Computed values

rhombohedral Ac₂SiI₂ (space group R3̄m), at 300 K
functional: r2SCAN+rVV10
median mean free path of heat-carrying phonons: 35 nm
median vg of heat-carrying phonons: 1.3 km/s
median phonon scattering time for heat-carrying modes: 24 ps

trigonal NbSnAsO₆ (space group P312)
functional: HISS
atomic volume: 11.5 Å³ per atom

I41/amd TiO2(112) on Pna21 MgGeN2(010)
functional: r2SCAN+rVV10 with HSE06 band edges
valence band discontinuity ΔEv (positive if higher in TiO₂): -0.60 eV
conduction band discontinuity ΔEc (positive if higher in TiO₂): -1.17 eV

tetragonal AuPd₂O₄ (space group I4₁/a)
functional: DFT (r2SCAN)
atomic volume: 12.1 Å³ per atom

amorphous 66.7SiO₂-30B₂O₃-3.3P₂O₅ (mol%)
functional: r2SCAN+rVV10
remark: a learned potential made the glass; the cells have voids
constant-volume specific heat (harmonic approximation, 500 K): 1.06 kJ/(kg K)
constant-volume specific heat (harmonic approximation, 600 K): 1.14 kJ/(kg K)

trigonal Bi₂BaO₆ (space group P3̄1m)
functional: G0W0 with spin-orbit coupling
calculated E_gap: 3.24 eV
measured: band gap 1.93 eV (PbSb2O6 type)

Sm(OH)2Cl (space group Pnma)
functional: DFT (r2SCAN)
compression modulus: 53 GPa

orthorhombic Li₃ClI₂ (space group Imm2)
functional: DD-r2SCANH
calculated E_gap: 6.62 eV

hexagonal AlNiNd₃S₇ (space group P6₃)
functional: DFT (r2SCAN)
mean Ni spin magnetic moment including the spin polarization it induces: 1.92 μB

MgNb2V2O8 (space group C2)
functional: r2SCAN+U
electron effective mass me* at 7° from c: 4.6 m_0
electron effective mass m* along a direction tilted 7° from the reciprocal axis a*: 10 m_0

orthorhombic MnLaSi₂ (space group Cmcm)
functional: r2SCAN + spin-orbit coupling
MAE density: 0.49 MJ/m³
MAE: 0.24 meV per magnetic atom

tetragonal Pd₂SrP₂ (space group P4/mmm)
functional: DFT (r2SCAN)
Sr 4d partial density of states at the Fermi level per eV per Sr atom: 0.23
Pd 4d partial density of states at the Fermi level per eV per Pd atom: 0.27
P 3p partial density of states at the Fermi level per eV per P atom: 0.28

V2In (space group I4/mmm), +1.5% uniaxial strain along [001]
functional: HISS
calculated E_gap: 0.00 eV

tetragonal KCsPo (space group P4/nmm)
functional: r2SCAN shifted to the HSE06 gap + spin-orbit coupling
index of refraction at 589 nm for light polarized perpendicular to the c-axis: 2.38
c-axis refractive index at 589 nm: 2.52

monoclinic Mn₁₆LiO₃₂ (space group Pm)
functional: r2SCAN+U
remark: the magnetic order is undecided
largest atom-resolved magnetic moment: 3.23 μB
μ0M: 0.02 T
energy of the lowest non-ferromagnetic order relative to the ferromagnetic state: -8 meV per magnetic atom

orthorhombic GaYTe₃ (space group Ama2)
functional: r2SCAN+rVV10 and r2SCAN
Raman shift Δν̃ of the most intense peak: 119 cm-1
integrated intensity of the strongest Raman line as a percentage of the total: 25
scattering efficiency per unit path length and solid angle of the strongest Raman peak: 5300 ×10⁻⁹ per cm per sr
total Raman efficiency S_tot: 21000 ×10⁻⁹ per cm per sr
average electronic contribution to the dielectric constant: 7.88

monoclinic Al₁₁RhY (space group C2/m)
functional: DFT (r2SCAN)
principal EFG component Vzz at the Y site: -1.86 ×10²¹ V/m²
asymmetry parameter η of the Y EFG tensor: 0.30
principal EFG component Vzz at the Rh site: -0.91 ×10²¹ V/m²
asymmetry parameter η of the Rh EFG tensor: 0.98

tetragonal GaMgN (space group P4/nmm)
functional: r2SCAN + spin-orbit coupling
remark: The undoped crystal's own electrons and holes change the coefficient by 10 μV/K or more up to 10²¹ per cm³ at 300 K, up to 10²¹ at 600 K and up to 10²¹ at 900 K, and the second set's often at heavier doping and lower temperature too. Those values, of which some even have their sign reversed, hang on the overlap, and on giving electrons and holes the same relaxation time. r2SCAN can close a real gap
undoped Seebeck coefficient at room temperature in the density-of-states scattering model: -3 μV/K
undoped Seebeck coefficient at 600 K in the density-of-states scattering model: -5 μV/K
undoped Seebeck coefficient at 900 K in the density-of-states scattering model: -8 μV/K

triclinic Hg₂Ag₃CuSi₂S₈ (space group P1)
functional: DFT (r2SCAN)
calculated lowest direct bandgap: 0.750 eV

MgMn(CO3)2 (space group R-3)
functional: r2SCAN+U
vibrational free energy F_vib at T = 50 K: 107 meV/atom
vibrational free energy F_vib at T = 100 K: 106 meV/atom
vibrational free energy F_vib at T = 200 K: 100 meV/atom
vibrational free energy F_vib at T = 298 K: 88 meV/atom
vibrational free energy F_vib at T = 600 K: 21 meV/atom
vibrational free energy F_vib at T = 1000 K: -117 meV/atom

monoclinic Cd₂K₂PoO₆ (space group C2/m)
functional: DFT (r2SCAN)
Bader volume averaged over K sites: 19.4 Å³
Bader volume averaged over Cd sites: 15.1 Å³
Bader volume averaged over Po sites: 12.1 Å³
Bader volume averaged over O sites: 15.7 Å³

PdCu3 on α-Ga2O3(0001)
functional: r2SCAN with HSE06 band edges
remark: this method failed its lab check
Schottky barrier to the conduction band: 1.75 eV
Schottky barrier to the valence band: 2.87 eV

orthorhombic ordered Hg₀.₅Zn₀.₅Te (space group Pmn2₁)
functional: r2SCAN + spin-orbit coupling
remark: The undoped crystal's own electrons and holes change the coefficient by 10 μV/K or more up to 10¹⁸ per cm³ at 600 K and up to 10¹⁹ at 900 K, and the second set's often at heavier doping and lower temperature too. Those values, of which some even have their sign reversed, hang on the gap, and on giving electrons and holes the same relaxation time. r2SCAN usually makes a gap too narrow. HSE06 gives these bands a gap of 0.69 eV
Sc (undoped, 600 K): -216 μV/K
Sc (undoped, 900 K): -146 μV/K

orthorhombic Pt₂Co (space group Cmcm)
functional: r2SCAN + spin-orbit coupling
m_orb(Co) for M ∥ b: 0.070 μB